Calculated properties

Calculations on RbZnScSe3 (Cmcm) with r2SCAN+rVV10 yield a distance to the convex hull of 0.0 meV per atom, a crystal binding energy relative to isolated atoms of 4.01 eV atom⁻¹ and a mass per unit volume of 4.61 g/cm^3.